Calculated properties

Q: What does derived from G₀W₀@HSE06 give for Al(N3)3 (aluminium triazide) in R-3, No. 148?
A: The E_g(G0W0) − E_g(HSE06) is 2.76 eV.